DFT results

At the r²SCAN level, CaPdZn2Ga (Imm2, orthorhombic) shows a bulk resistivity times mean free path along the axis where the product is largest of 14.8 ×10⁻¹⁶ Ω m².
At the HSE level, the (102) surface plane of ordered Hf0.25Zr0.75O2 (P-1, triclinic) (4 O termination above 2 O, from the bulk band edges) shows an E_vac − E_VBM of 6.89 eV.
According to r2SCAN+U, ScTi2O5 (Cc, monoclinic) has a magnetic moment of 0.12 μB per atom.
At the r²SCAN level, Sc2NiAs2 (P63mc) shows an enthalpy of formation of -1.28 eV/atom.
According to PBEsol+DMFT, Pt4CoAl5 (P4/mmm) has a largest long-lived d-shell local moment in the paramagnetic state of 0.405 μB, a largest instantaneous d-shell magnetic moment of 1.353 μB and a quasiparticle mass enhancement factor m*/m_b of 1.323.
At the r²SCAN level, InGa2P3 (I-4m2, tetragonal) (at 2 GPa) shows a lowest zone-center optical phonon frequency (negative if imaginary) of 72.17 cm^-1, a κ_l,avg (300 K) of 53.40 W/m-K, a lattice contribution to the thermal conductivity normal to the c axis at 300 K of 60.44 W/m-K and an average κ_L at 300 K (isotopically pure) of 56.06 W/m-K.
At the r2SCAN with spin–orbit coupling level, holes in Sr2Mg(BO3)2 (C2/m) shows a thermopower S with 1e+18 carriers/cm³ at 300 K of 654 μV K⁻¹, a thermopower S with 1e+19 carriers/cm³ at 300 K of 456 μV K⁻¹, a thermopower S with 1e+20 carriers/cm³ at 300 K of 261 μV K⁻¹ and a thermopower S with 1e+21 carriers/cm³ at 300 K of 95 μV K⁻¹.
According to r²SCAN, BaRhIn (C2/m, monoclinic) has a G-modulus of 16.7 GPa, a Young's modulus (Y) of 43.3 GPa, a Poisson's ratio of 0.30, a ρ_calc of 6.90 g/cc, a bulk modulus under hydrostatic loading of 35.4 GPa and a universal elastic anisotropy index of 1.6.
At the r2SCAN+U level, SrNi2V2O8 (I4_1cd, tetragonal) shows a one-dimensional rms displacement of Sr atoms at 298 K of 0.104 Å, a one-dimensional rms displacement of Ni atoms at 298 K of 0.071 Å, a one-dimensional rms displacement of V atoms at 298 K of 0.068 Å and a one-dimensional rms displacement of O atoms at 298 K of 0.089 Å.
At the r²SCAN level, yttrium trialuminide (YAl3) (P6_3/mmc, hexagonal) shows a d_NN(Al–Al) of 2.73 Å and a NN Y–Al separation of 2.96 Å.
According to PET-OMat-S (machine-learned potential), Ti3Zn2Ga (P4/mmm, tetragonal) (+1.5% biaxial strain in the (001) plane, other dimensions held) has an energy difference ΔE with respect to the unstrained lattice of 4.670 meV/atom and a mean in-plane stress (negative in compression) of 3.107 GPa.
According to r²SCAN, Mg3RuIr2Sn3 (P-62m, hexagonal) has a reflectivity (450 nm) of 39 %, a reflectivity (550 nm) of 50 %, a reflectivity (633 nm) of 51 % and a reflectivity (650 nm) of 53 %.
According to r²SCAN, Y2Ir5B4 (Fmmm, orthorhombic) has an orbital-resolved DOS at E_F for Y 4d (eV⁻¹ per Y atom) of 0.62, an orbital-resolved DOS at E_F for Ir 5d (eV⁻¹ per Ir atom) of 0.20 and an orbital-resolved DOS at E_F for B 2p (eV⁻¹ per B atom) of 0.12.
According to TM, a substitutional Au impurity at the Pt site (Au_{Pt}) in MgLaPt (P4/nmm, tetragonal) (1 in 8) has an electronic DOS in a window of about ±0.4 eV centered on the Fermi energy of 0.722 states/eV per atom.
According to r2SCAN+rVV10, Rb3CrPu2Se6 (C2/m, monoclinic) has an E_hull of 46 meV/atom, an E_coh per atom of 4.02 eV/atom, a ρ_calc of 5.98 g/cc and a formation energy E_f calculated with spin–orbit coupling (SOC) of -1.524 eV/atom.
According to HSE, BaYCuFeO5 (P4mm) has a calculated band gap of 2.72 eV.
According to HSE06 with spin–orbit coupling, p-type carriers in alpha-zirconium nitride iodide (Pmmn, orthorhombic) has a (PF/τ)_max (300 K, abs(S) ≥ 100 μV/K) of 4.5 ×10¹⁰ W/(m K² s).
At the r²SCAN level, GdV2O4 (Pnma) shows a maximum local moment m_max of 6.83 μB, a magnetization of 0.00 T and a lowest energy among non-FM spin configurations, referenced to FM of -55 meV per magnetic atom.
At the r2SCAN+rVV10 level, the Fd-3m YPt2(110)/P4_2/mnm RuO2(100) interface shows a work of separation of 3.21 J m-2, a closest atomic contact across the interface of 2.04 Å and a ΔΦ (YPt2 relative to RuO2) of -2.34 eV.
At the r2SCAN+rVV10 level, Bi2SnSe4 (Cmcm) shows a G-modulus of 10.4 GPa, a Young's modulus (Y) of 29.0 GPa, a Poisson's ratio of 0.39, a ρ_calc of 7.07 g/cc, a bulk modulus under hydrostatic loading of 43.0 GPa and a universal elastic anisotropy index of 25.
At the r2SCAN+U level, copper(II) aluminate (CuAl2O4) (I4_1/amd, tetragonal) shows a largest local spin moment inside an integration sphere of 0.75 μB.
At the GGA-PBEsol level, the (111) surface of Mo2CrB2 (P4/mbm) (no spin) shows a work function Φ of 4.86 eV.
According to r²SCAN, ScPdP (P2_1/m, monoclinic) has a reflectivity (450 nm) of 49 %, a reflectivity (550 nm) of 49 %, a reflectivity (633 nm) of 47 % and a reflectivity (650 nm) of 46 %.
At the r²SCAN level, ScAlSi (P-62m, hexagonal) shows an average interband ε₂ between 800 and 2500 nm of 41.